DFT results

DFT (PBEsol) gives PdSn4 (Ccce) a conventional cell volume of 471.2 Å³ and a number of formula units Z of 4.
optB88-vdW gives KNbCl6 (I-4m2) a conventional cell volume of 465.6 Å³ and a number of formula units Z of 2.
r2SCAN meta-GGA gives In2O3 (R3m) a conventional cell volume (hexagonal axes, Z = 3) of 201.4 Å³ and a volume per atom of 13.42 Å³.
r2SCAN meta-GGA predicts that LiAgCoF6 (C2/c) has a conventional cell volume of 411.8 Å³ and a number of atoms in the cell of 36.
MACE-MPA-0 (machine-learned potential) gives Sr2HfNbSe6 (P4/mmm) a conventional cell volume of 272.1 Å³ and a number of formula units Z of 1.
MACE-MPA-0 (machine-learned potential) predicts that SrInGe (Pnma) has a conventional cell volume of 333.8 Å³, a number of formula units Z of 4 and a volume per atom of 27.82 Å³.
DFT (PBEsol) gives ordered AlAs0.5Sb0.5 (P3m1) (remark: doubtful) a conventional cell volume of 312.4 Å³ and a number of atoms in the cell of 12.
DFT (PBEsol) predicts that triclinic CaGe2O5 has a conventional cell volume of 182.0 Å³ and a number of atoms in the cell of 16.
DFT (PBEsol) gives Pb2Cd6Se4Te3S (Fmm2) a conventional cell volume (64 atoms) of 2067 Å³.
r2SCAN+rVV10 gives LiSr2CuN2 (C2/m) a conventional cell volume (12 atoms) of 230.9 Å³ and a volume per atom of 19.24 Å³.
PET-OMat-S (machine-learned potential) gives ScHf2Fe9 (R-3m) a conventional cell volume (hexagonal axes) of 486.9 Å³, a number of formula units Z of 3 and a volume per atom of 13.53 Å³.
r2SCAN meta-GGA predicts that YbAu2 (P6/mmm) has a conventional cell volume of 63.82 Å³, a number of atoms in the cell of 3 and a volume per atom of 21.27 Å³.
SevenNet-l3i5+D3(BJ) (machine-learned potential) predicts that MgZnO2 (C2/m) has a conventional cell volume of 154.4 Å³ and a number of formula units Z of 4.
r2SCAN meta-GGA predicts that TiIrBe2 (Fm-3m) has a conventional cell volume (16 atoms) of 181.1 Å³ and a volume per atom of 11.32 Å³.
r2SCAN meta-GGA predicts that Th2PdC2 (I4/mmm) has a conventional cell volume of 183.7 Å³ and a number of formula units Z of 2.
r2SCAN meta-GGA gives CaNi2Ge (P63/mmc) a conventional cell volume of 139.3 Å³ and a number of formula units Z of 2.